Calculated properties

Crystal	Symmetry	Case	Functional	Remark	Result
Sm3Ni6Ga2	Im-3m	-	r²SCAN	metallic, and in good metals electrons carry most of the heat	ratio of bulk to shear moduli (K/G) 2.08; longitudinal wave speed c_L 4.38 km/s; shear wave velocity 2.37 km/s; mean acoustic wave velocity 2.65 km/s; Debye temperature 312 K; glass limit of κ_lat 0.79 W/m·K
AlK3Sb2	Ibam, No. 72	-	r2SCAN+rVV10	-	minimum aluminum–antimony bond distance d_min 2.75 Å; minimum potassium–antimony bond distance d_min 3.44 Å
cadmium gallate	P-42m, No. 111	+1.2% biaxial strain parallel to (001)	r2SCAN+D4	-	volume per atom 14.1 Å³ per atom
chalcopyrite Ga2AsP	I-42d	electrons	r2SCAN with spin–orbit coupling	-	maximum power factor divided by relaxation time at room temperature 28 ×10¹⁰ W/(m K² s); maximum power factor divided by relaxation time at 600 K 80 ×10¹⁰ W/(m K² s); maximum power factor divided by relaxation time at 900 K 140 ×10¹⁰ W/(m K² s)
In3BiSb2S6	Cm	-	HSE06	doubtful: it includes the strain energy of another functional's geometry	enthalpy of mixing ΔH_mix from the R3m end members InBiS2 and InSbS2 -4.976 meV per atom
SiZr2TiO8	Cmm2, No. 35	-	PBEsol	-	softest optical mode frequency at q = 0 (negative if unstable) -82.50 1/cm; orientationally averaged electronic relative permittivity ε_r,∞ 5.496; orientationally averaged refractive index in the long-wavelength limit 2.344
Hf2TeS6	C2/m	interstitial H	DD-RSH-CAM	-	ε(+1/−1) − E_v 1.46 eV; E_c − ε(+1/−1) 0.39 eV
PtRh5	P4/mmm, No. 123	-	r²SCAN	-	orbital-resolved DOS at E_F for Rh 4d (eV⁻¹ per Rh atom) 1.37; orbital-resolved DOS at E_F for Pt 5d (eV⁻¹ per Pt atom) 0.99
MnTl2Cs2Cl6	C2/m, No. 12	-	r2SCAN+U+rVV10	-	electron effective mass for density of states calculations 1.2 mₑ; N_c at room temperature 3.5e+19 cm^-3; energy of the next same-spin conduction band above the lowest conduction band 0.70 eV; E_CBM(opposite spin) − E_CBM 0.01 eV; hole eff. mass 1.6 mₑ; m_dh* 2.2 mₑ
InAlGaPdIr2Ta3	Pm, No. 6	-1.5% [001] uniaxial strain	PBEsol	-	volume per atom 15.9 Å³ per atom
Cu2LaAs2O4Se2	C2/m, No. 12	-	r²SCAN	-	unscreened free-carrier plasma energy ħω_p 1.72 eV; smallest eigenvalue of the unscreened plasma frequency tensor 0.09 eV; energy of the lowest plasmon mode 0.89 eV; width of the transparent window on the high-energy side of the plasmon 0.84 eV; solar absorptance of an opaque sample 74 %
AgGa2Al2	R-3m	-	r²SCAN	-	Im ε_inter at ħω = 3 eV 7.2; Im ε_inter at ħω = 5 eV 1.4